Calculated properties

formula, space group, system, functional, remark, result
trigonal BeZn2Te3, P3m1, at 1.5 GPa, r2SCAN, -, lowest optical phonon frequency at Γ (imaginary shown as negative) 40.59 cm-1
antiperovskite Co3InN, -, in the unit cell of Co3PdN, PBEsol, -, lowest optical phonon frequency at Γ (imaginary shown as negative) 170.4 cm-1
tetragonal UCoP2, I4/mmm, -, PET-OMat-S (machine-learned potential), -, lowest optical phonon frequency at Γ (imaginary shown as negative) 89.04 cm-1
rhombohedral CoCu2Al4, R-3m, -, PBEsol, -, lowest optical phonon frequency at Γ (imaginary shown as negative) 68.35 cm-1
rhombohedral ordered Cs0.5Na0.5Br, R-3m, at 3 GPa, r2SCAN, -, "lowest optical phonon frequency at Γ (imaginary shown as negative) 76.05 cm-1; relative permittivity ε_r (electronic contribution, averaged over directions) 2.870; zero-frequency electronic refractive index (directional average) 1.694; extraordinary minus ordinary refractive index 0.042"
Ba2Sc2O5, C2/m, -, HSE06, -, lowest optical phonon frequency at Γ (imaginary shown as negative) 83.01 cm-1
hexagonal Nb4RuAlN2, P-6m2, -, PET-MAD-S 1.6 (machine-learned potential), -, lowest optical phonon frequency at Γ (imaginary shown as negative) 54.90 cm-1
hexagonal YNi2Al3, P6/mmm, -, PBEsol, -, lowest optical phonon frequency at Γ (imaginary shown as negative) 137.3 cm-1
trigonal CsScMnCl6, P312, -, r2SCAN, -, lowest optical phonon frequency at Γ (imaginary shown as negative) 45.78 cm-1
Ba2AgAuO4, C2/m, -, PET-OMAD-S (machine-learned potential), -, lowest optical phonon frequency at Γ (imaginary shown as negative) 31.09 cm-1
trigonal YTi2N3, P-3m1, in the unit cell of YHf2N3, HSE06, -, lowest optical phonon frequency at Γ (imaginary shown as negative) 51.23 cm-1
CoAu5, Cmmm, -, PET-OMat-S (machine-learned potential), not the ground state, lowest optical phonon frequency at Γ (imaginary shown as negative) 59.80 cm-1